[r2SCAN meta-GGA] RhVO4 [Cmcm]: net magnetic moment = 0.00 μB/formula unit
[r2SCAN meta-GGA] Co13Ga3 [Amm2]: net moment per formula unit = 21.42 μB
[PBE+U] TlMn3F7 [#74]: magnetic moment = 0.00 μB/formula unit
[r2SCAN meta-GGA] YCuSb [#216]: magnetic moment = 0.00 μB/formula unit